Al1 Ga1 Ni6 in No. 123 by r2SCAN meta-GGA => energy above the hull (EAH) 0.0 meV atom⁻¹, cohesive energy E$_c$ 4.65 eV/atom, DOS at the Fermi level 0.51 per eV per atom, bare Sommerfeld coefficient 9.68 mJ/(mol K²), density 8.45 g cm⁻³
Co2 Cu1 Y2 in No. 71 by PBEsol+DMFT => electronic specific-heat coefficient γ 16.565 mJ/(mol K²)
B$_2$O$_3$-II by r2SCAN meta-GGA => lattice vibrational entropy at 50 K 0.5 J/(mol K), lattice vibrational entropy at 100 K 3.0 J/(mol K), lattice vibrational entropy at 200 K 16.5 J/(mol K), lattice vibrational entropy at 298 K 33.5 J/(mol K), lattice vibrational entropy at 600 K 87.5 J/(mol K), lattice vibrational entropy at 1000 K 141.0 J/(mol K) [measured: B2O3 (phase not stated): standard entropy 54 J/(mol K) (298 K)]
Au1 Cu3 Pd2 in No. 65 by r2SCAN meta-GGA => energy above the hull (EAH) 6 meV atom⁻¹, cohesive energy E$_c$ 4.02 eV/atom, DOS at the Fermi level 0.24 per eV per atom, bare Sommerfeld coefficient 3.42 mJ/(mol K²), density 12.18 g cm⁻³, ΔH$_f$ (incl. SOC) -0.139 eV/atom
Ge1 Rh1 V1 in No. 62 by r2SCAN meta-GGA => energy above the hull (EAH) 0.0 meV atom⁻¹, cohesive energy E$_c$ 5.19 eV/atom, DOS at the Fermi level 0.77 per eV per atom, bare Sommerfeld coefficient 5.46 mJ/(mol K²), density 8.59 g cm⁻³
Ir1 Rh1 Ru1 Ta1 in No. 47 by r2SCAN meta-GGA => energy above the hull (EAH) 5 meV atom⁻¹, cohesive energy E$_c$ 7.27 eV/atom, DOS at the Fermi level 0.70 per eV per atom, bare Sommerfeld coefficient 6.56 mJ/(mol K²), density 16.45 g cm⁻³, ΔH$_f$ (incl. SOC) -0.566 eV/atom
S1 Se3 Ti2 in No. 6, -3% uniaxial deformation along [100] by PBEsol+DMFT => electronic specific-heat coefficient γ 2.652 mJ/(mol K²)
NiSn with Co on 3 of 10 Ni sites and Pb on 5 of 10 Sn sites by r2SCAN meta-GGA (remark: it fails the test of stability) => volume change on formation from the elements -9.96 %, heat of formation 0.000208 eV/atom, energy relative to competing phases 0.16 eV/atom
SrScPd2 in P4/mmm by r2SCAN meta-GGA => energy above the hull (EAH) 39 meV atom⁻¹, cohesive energy E$_c$ 4.23 eV/atom, DOS at the Fermi level 0.58 per eV per atom, bare Sommerfeld coefficient 5.44 mJ/(mol K²), density 6.71 g cm⁻³
Na1 Nb1 O6 Sr3 in No. 167 by r2SCAN meta-GGA => lattice vibrational entropy at 50 K 16 J/(mol K), lattice vibrational entropy at 100 K 68 J/(mol K), lattice vibrational entropy at 200 K 175 J/(mol K), lattice vibrational entropy at 298 K 260 J/(mol K), lattice vibrational entropy at 600 K 432 J/(mol K), lattice vibrational entropy at 1000 K 569 J/(mol K)
Fe1 Ti5 Zn4 in No. 123, with the lattice vectors of Zr$_5$FeZn$_4$ by PBEsol+DMFT => electronic specific-heat coefficient γ 38.52 mJ/(mol K²)
amorphous 83SiO$_2$-17ZrO$_2$ (mol%) by r²SCAN+rVV10 (remark: a learned potential made the glass) => phonon contribution to the entropy at 300 K 1.80 k_B per atom, phonon zero-point energy 98.6 meV atom⁻¹
K$_2$Co(HPO$_3$)$_2$·2H$_2$O in No. 12 by r²SCAN+U => lattice vibrational entropy at 50 K 34 J/(mol K), lattice vibrational entropy at 100 K 104 J/(mol K), lattice vibrational entropy at 200 K 232 J/(mol K), lattice vibrational entropy at 298 K 332 J/(mol K), lattice vibrational entropy at 600 K 557 J/(mol K), lattice vibrational entropy at 1000 K 754 J/(mol K)
Fe1 Mo1 Si1 in No. 216 by r2SCAN meta-GGA => energy above the hull (EAH) 110 meV atom⁻¹, cohesive energy E$_c$ 5.21 eV/atom, DOS at the Fermi level 0.04 per eV per atom, bare Sommerfeld coefficient 0.27 mJ/(mol K²), density 7.17 g cm⁻³
Ca1 Mg6 Y2 in No. 191 by r2SCAN meta-GGA => energy above the hull (EAH) 58 meV atom⁻¹, cohesive energy E$_c$ 2.35 eV/atom, DOS at the Fermi level 0.82 per eV per atom, bare Sommerfeld coefficient 17.28 mJ/(mol K²), density 2.47 g cm⁻³
Cd3 Mn1 O4 in No. 65 by r²SCAN+U, harmonic => r2SCAN+U vibrational entropy S$_{vib}$ at 298 K 218.4 J/(mol K), wavenumber of the softest cell-doubling mode from r²SCAN+U (negative when imaginary) 71 cm^-1, ratio of upper to lower edge of the lowest phonon band gap (r2SCAN+U, 1 if no gap) 1, r2SCAN+U maximum zone-center phonon frequency without the nonanalytic correction 486 cm^-1, lowest phonon frequency ω$_{min}$ in r2SCAN+U (negative if imaginary, otherwise set to 0) 0 cm^-1, lowest optical phonon frequency at Γ from r2SCAN+U (negative if imaginary) 97 cm^-1
Y2NiGa in P4/mmm by PBEsol+DMFT => electronic specific-heat coefficient γ 6.624 mJ/(mol K²)
AgInSe2 in R3m, element: Ag by r²SCAN+rVV10, harmonic, at constant volume => harmonic heat capacity C$_V$ at 298 K (r2SCAN) 96.8 J/(mol K)
Ba3 Ga4 Rh2 in No. 12 by r2SCAN meta-GGA => energy above the hull (EAH) 90 meV atom⁻¹, cohesive energy E$_c$ 3.69 eV/atom, DOS at the Fermi level 0.63 per eV per atom, bare Sommerfeld coefficient 13.32 mJ/(mol K²), density 6.30 g cm⁻³
S1 Se3 V2 in No. 31, (001) plane strained biaxially by -1.5% by PBEsol+DMFT => electronic specific-heat coefficient γ 27.024 mJ/(mol K²)
As2 Ca1 La1 Pt2 in No. 164 by r2SCAN meta-GGA => energy above the hull (EAH) 1 meV atom⁻¹, cohesive energy E$_c$ 5.16 eV/atom, DOS at the Fermi level 0.22 per eV per atom, bare Sommerfeld coefficient 3.12 mJ/(mol K²), density 9.05 g cm⁻³, ΔH$_f$ (incl. SOC) -1.294 eV/atom
Ga1 Ni12 Zr3 in No. 123 by r2SCAN meta-GGA => energy above the hull (EAH) 19 meV atom⁻¹, cohesive energy E$_c$ 5.12 eV/atom, DOS at the Fermi level 0.34 per eV per atom, bare Sommerfeld coefficient 12.8 mJ/(mol K²), density 8.80 g cm⁻³
Ca2Ni2Ga in C2/c by r2SCAN meta-GGA => energy above the hull (EAH) 0.0 meV atom⁻¹, cohesive energy E$_c$ 3.60 eV/atom, DOS at the Fermi level 0.39 per eV per atom, bare Sommerfeld coefficient 4.65 mJ/(mol K²), density 4.66 g cm⁻³
Co3 Hf4 Ir1 in No. 166 by r2SCAN meta-GGA => energy above the hull (EAH) 0.0 meV atom⁻¹, cohesive energy E$_c$ 6.44 eV/atom, DOS at the Fermi level 0.40 per eV per atom, bare Sommerfeld coefficient 7.44 mJ/(mol K²), density 13.72 g cm⁻³, ΔH$_f$ (incl. SOC) -0.604 eV/atom